crystal & symmetry & case & theory & remark & result \\
\hline
polar orthorhombic hafnium oxide & Pca21 & Mg_Hf-Si_Hf associate & DFT-HSE06 & the host may rearrange around Mg_Hf–Si_Hf(0); the host may rearrange around Mg_Hf(0) & binding energy (positive if they attract) (Mg_Hf(0) + Si_Hf(0) → Mg_Hf–Si_Hf(0)) 1.66 eV \\
β-gallium oxide & C2/m & C_O-Cl_O associate & DFT-HSE06 & - & binding energy (positive if they attract) (Fermi level at mid-gap) -0.65 eV; binding energy (positive if they attract) (Fermi level at the conduction band's bottom) 1.39 eV; binding energy (positive if they attract) (between neutral defects) 0.65 eV \\
cubic Y2O3 & Ia-3 & Hf on Y's site next to interstitial H & DFT-r2SCAN & - & binding energy (positive if they attract) (Hf_Y(+1) + H_i(+1) → Hf_Y–H_i(+2)) -0.22 eV; binding energy (positive if they attract) (Hf_Y(+1) + H_i(-1) → Hf_Y–H_i(0)) 0.33 eV; binding energy (positive if they attract) (Hf_Y(0) + H_i(-1) → Hf_Y–H_i(-1)) 0.19 eV \\
zircon-type ZrSiO4 & - & F_O-La_Zr associate & DFT-r2SCAN & - & binding energy (positive if they attract) (F_O(+1) + La_Zr(-1) → F_O–La_Zr(0)) 0.60 eV \\